Calculated properties

## Ba2LaAlTe5 (space group Cmc2_1)
r2SCAN+rVV10 results
shortest Al–Te bond length: 2.57 Å
shortest La–Te bond length: 3.12 Å
shortest Ba–Te bond length: 3.44 Å

## HfZrMn4 (space group F-43m), +0.5% strain applied along the [110] axis
PBEsol results
average DOS within approximately ±0.2 eV of the Fermi level: 1.075 states/eV per atom
electron spin polarization in an energy window around EF: 37.02 %
maximum spin magnetic moment on a single atom: 0.824 μ_B
strain energy Es: 0.160 meV/atom
axial stress under uniaxial loading (tensile positive): 0.753 GPa